Computed values

| crystal | symmetry | functional | result |
|---|---|---|---|
| Cu3In2Pd3SbSn | Pm, No. 6 | GGA-PBEsol | volume of the conventional unit cell 175.6 Å³; number of atoms in the cell 10 |
| ordered Sn0.25Ge0.75C2 | P3m1, No. 156 | GGA-PBEsol | unit cell volume (12 atoms) 126.3 Å³; volume per atom 10.53 Å³ |
| RhSbAs | P21/c | r2SCAN+rVV10 | unit cell volume 234.7 Å³; number of formula units Z 4 |
| Ga3Ir2NiTi3 | P-62m, No. 189 | r²SCAN | unit cell volume (9 atoms) 130.9 Å³ |
| ordered Ga0.5Al1.5NAs | Cmm2, No. 35 | r²SCAN | cell volume (16 atoms) 253.6 Å³ |
| GaIn3O | Pm-3m, No. 221 | r²SCAN | conventional cell volume (Z = 1) 107.9 Å³; volume per atom 21.57 Å³ |
| CCrTe | Pmn21, No. 31 | GGA-PBE | cell volume V 92.46 Å³; number of atoms in the cell 6 |
| CdMgO8S2 | Amm2, No. 38 | SevenNet-l3i5 (machine-learned potential) | unit cell volume 300.7 Å³; number of formula units Z 2 |
| ordered AlSe0.5S0.5 | P63mc, No. 186 | PBE+D3(BJ) | unit cell volume 183.6 Å³; number of atoms in the cell 8; volume per atom 22.95 Å³ |
| CGe6PbSi6 | Cm, No. 8 | r²SCAN | unit cell volume 570.5 Å³; number of atoms in the cell 28 |
| As4B5P | R3m, No. 160 | SCAN | unit cell volume (hexagonal axes, 30 atoms) 396.5 Å³ |
| As8B48Ni | Cm, No. 8 | r²SCAN | cell volume 1045 Å³; number of atoms in the cell 114 |